Computed values

PET-OMAD-S (machine-learned potential) run on Ta2W4Ga5B3 in C2 finished: unit cell volume = 382.4 Å³, number of atoms in the cell = 28
PBE run on InGaS3 in Cmc21 finished: unit cell volume = 455.6 Å³, number of formula units Z = 4
PBE run on ferroelectric LiNbO3 finished: unit cell volume (hexagonal axes, 30 atoms) = 329.4 Å³, volume per atom = 10.98 Å³
vdW-DF-cx run on Ge3Pd3RuSi in Pm, no. 6 finished: unit cell volume (8 atoms) = 123.9 Å³, volume per atom = 15.48 Å³
PBEsol run on O2Sb2Te in I4/mmm, no. 139 finished: unit cell volume (10 atoms) = 182.6 Å³
PBE run on Mn3Fe4Co2Si3 in Imm2 finished: unit cell volume = 262.8 Å³, number of atoms in the cell = 24, volume per atom = 10.95 Å³
SevenNet-0 (machine-learned potential) run on Cd3S2Te in P3m1 finished: unit cell volume = 176.1 Å³, number of atoms in the cell = 6
PBEsol run on beta′-AlNi2Ti finished: unit cell volume = 197.8 Å³, number of atoms in the cell = 16
r2SCAN+rVV10 run on C9H27Ge4 in R-3, no. 148 finished: unit cell volume (hexagonal axes, 240 atoms) = 2357 Å³, volume per atom = 9.820 Å³
r2SCAN+D3(BJ) run on wurtzite TeZn finished: unit cell volume = 112.2 Å³, number of atoms in the cell = 4, volume per atom = 28.04 Å³
r2SCAN+rVV10 run on GeO3Sn in R-3, no. 148 finished: unit cell volume (hexagonal axes) = 438.0 Å³, number of atoms in the cell = 30
r2SCAN+rVV10 run on CsInPbSe3 in Cmcm, no. 63 finished: unit cell volume (Z = 4) = 815.8 Å³
PET-OMat-S+D3(BJ) (machine-learned potential) run on Al2GaN3 in I-4m2, no. 119 finished: unit cell volume = 129.4 Å³, number of atoms in the cell = 12, volume per atom = 10.78 Å³
PET-OMat-S+D3(BJ) (machine-learned potential) run on Au2C2N2OS in Pm, no. 6 finished: unit cell volume (8 atoms) = 142.4 Å³, volume per atom = 17.80 Å³
r2SCAN+SOC run on Ti2W5 in R-3m finished: unit cell volume (hexagonal axes, 21 atoms) = 332.7 Å³
r2SCAN run on F6MoY in Fm-3m, no. 225 finished: unit cell volume = 601.3 Å³, number of formula units Z = 4, volume per atom = 18.79 Å³
revPBE run on perovskite CoF3Rb finished: unit cell volume (5 atoms) = 76.45 Å³
r2SCAN run on pyrargyrite (Ag3S3Sb) in R3c, no. 161 finished: unit cell volume (hexagonal axes, 42 atoms) = 958.4 Å³
LDA run on HfPd2 in Fmmm, no. 69 finished: unit cell volume (12 atoms) = 192.4 Å³
r2SCAN run on Sr3Mg7Sn4 in C2/m finished: unit cell volume = 768.0 Å³, number of atoms in the cell = 28
r2SCAN run on AuCaH in Cmcm, no. 63 finished: unit cell volume = 206.3 Å³, number of atoms in the cell = 12, volume per atom = 17.19 Å³
r2SCAN run on NbSnTi2 in Cmcm, no. 63 finished: unit cell volume = 287.9 Å³, number of atoms in the cell = 16
r2SCANh run on As2LaLi3 in P-3m1, no. 164 finished: unit cell volume (Z = 1) = 115.6 Å³
SevenNet-0 (machine-learned potential) run on Co4Si5 in I4/mmm finished: unit cell volume (18 atoms) = 194.1 Å³
r2SCAN run on As2Fe3PTi3 in P-6, no. 174 finished: unit cell volume (9 atoms) = 116.1 Å³, volume per atom = 12.90 Å³
r2SCAN+U run on CoGeNa2O4 in Pc, no. 7 finished: unit cell volume (Z = 2) = 213.6 Å³
r2SCAN run on Zr5Si2Sb2 in Cmce finished: unit cell volume = 753.1 Å³, number of formula units Z = 4
r2SCAN run on NASICON-type O24P6PbZr4 finished: unit cell volume (hexagonal axes) = 1560 Å³, number of formula units Z = 3
r2SCAN run on BaIn2 in Imma, no. 74 finished: unit cell volume = 391.3 Å³, number of formula units Z = 4, volume per atom = 32.61 Å³
r2SCAN+rVV10 run on Cu12S13Sb4 in I-43m, no. 217 finished: unit cell volume (58 atoms) = 1076 Å³
r2SCAN run on Ag4InGa2 in P1 finished: unit cell volume = 255.6 Å³, number of formula units Z = 2
r2SCAN+U run on Co2FeO6Pa in R3, no. 146 finished: unit cell volume (hexagonal axes, Z = 3) = 349.5 Å³, volume per atom = 11.65 Å³